Crystal	Space group	Case	Theory	Remark	Result
K2BaPuF8	I-4m2	-	r²SCAN	-	effective density of states in the valence band at room temperature 1.9e+21 per cm³; splitting between the top valence band and the next same-spin band 0.14 eV; energy separation between the spin-up and spin-down valence-band maxima 1.94 eV
FrKI2	R-3m, #166	-	r2SCAN+rVV10	-	volume 50.7 Å³/atom
AuGeTe	P21/c, #14	-	r2SCAN+rVV10	-	DOS at the Fermi level (SOC included) 0.34 per eV per atom
(1 1 1) Sr5Mo2N7 surface	P-1, #2	Sr termination above Sr and N	r²SCAN	The ionisation energy lies outside the usual range, so it may be wrong	γ_surf 0.79 J m⁻²
a-Se-Sb-Ag (39 at.% Sb and 5 at.% Ag, balance Se)	-	-	r2SCAN+rVV10	a learned potential made the glass; its conductivities tend to be high	Cahill minimum lattice thermal conductivity at room temperature 0.26 W m-1 K-1; high-temperature limit of the Cahill-Pohl minimum thermal conductivity 0.26 W m-1 K-1; longitudinal speed of sound 2.26 km s⁻¹; transverse elastic wave velocity 1.15 km s⁻¹
AlLuO3	R-3c, #167	-	SevenNet-l3i5+D3(BJ) (machine-learned potential)	-	volume 12.5 Å³/atom
Ca2IrCu3Sn4	P-4m2, #115	-	r²SCAN	-	average QTAIM atomic volume of Ca 14.9 Å³; average QTAIM atomic volume of Ir 26.6 Å³; average QTAIM atomic volume of Cu 18.0 Å³; average QTAIM atomic volume of Sn 25.3 Å³
MnPtGe	Pnma	-	r²SCAN	-	heat of formation -0.48 eV atom⁻¹